Simulation summary

MgV4O8F4 (space group P1) / r2SCAN+U / stiffness matrix element C44 41.3 GPa / stiffness matrix element C55 47.1 GPa / stiffness matrix element C66 36.8 GPa / stiffness matrix element C14 7.0 GPa / stiffness matrix element C15 10.6 GPa / stiffness matrix element C16 -3.9 GPa
K2TlVSe4(001) slab (space group I-42m), 7.6 Å slab / PET-MAD-S 1.6 (machine-learned potential) / surface formation energy 0.19 J/m²
Ti3Te (space group Pm-3n) / SCAN+rVV10 / mean atomic volume 17.2 Å³ per atom
MgS (space group P6_3/m) / r2SCAN+rVV10 / convex hull distance ΔE_hull 151 meV/atom / cohesive energy (E_coh) 3.99 eV per atom / crystal density 1.72 g/cm³ [experimental value: MgS (Fm-3m): cohesive energy = 739 kJ/mol, or 3.83 eV per atom (heats of formation); MgS (cubic, Fm-3m): density = 2.68 g/cm³ (theoretical density)]
K3Li(SeO3)2 (space group P-3m1) / r²SCAN / convex hull distance ΔE_hull 40 meV/atom / cohesive energy (E_coh) 3.77 eV per atom / crystal density 3.15 g/cm³
KB6(111) slab (space group Pm-3m) / r²SCAN / work function Φ 4.49 eV
MgCuAl (space group Imma) / r²SCAN / rigidity modulus 62.5 GPa / Young's modulus E 153 GPa / Poisson ratio 0.22 / crystal density 4.09 g/cm³ / bulk modulus (K) 91.5 GPa / universal anisotropy factor AU 0.25
Sr2Pt4Zn3Sb (space group P-4m2) / r²SCAN / abs(CQ) for Sb 59.2 MHz / frequency of the uppermost Sb NQR line 17.8 MHz
C9H3I2NO2S (space group C2/c) / r2SCAN+D4 / mean atomic volume 15.1 Å³ per atom
Ba3Ca2Mg2Au4 (space group P-3m1) / r²SCAN / D(EF) 0.54 per eV per atom
Ca3Pt2Rh2Ge4 (space group Immm) / r²SCAN / a-axis lattice constant 4.163 Å / b-axis length 4.203 Å / c-axis length 24.79 Å
K4AuCl3 (space group Pm-3m) / HISS / theoretical largest Eg near the Fermi energy 4.548 eV / theoretical E_LUMO − E_HOMO 4.548 eV
BiF5 (space group C2/c) / r2SCAN+rVV10 / incompressibility 23 GPa
tungsten bronze K2LaTa5O15 / r²SCAN / band gap pressure coefficient 16.1 meV/GPa / theoretical V(dE_g/dV) -2.91 eV / theoretical volume deformation potential of the minimum direct band gap -2.30 eV / bulk modulus (K) 181 GPa
Mg2SiO4 (space group Cmc2_1), external pressure of 5 GPa / GGA-PBEsol / lowest zone-centre optic mode frequency (negative when imaginary) 103.0 1/cm / direction-averaged optical dielectric constant 3.298 / orientationally averaged refractive index in the long-wavelength limit 1.816 [experimental value: Mg2SiO4 (orthorhombic, Pnma) at ambient pressure: refractive index = 1.65 (at 589 nm)]
ZrNb4Ir5 (space group P4/mmm) / r²SCAN / theoretical band gap including spin-orbit coupling 0.00 eV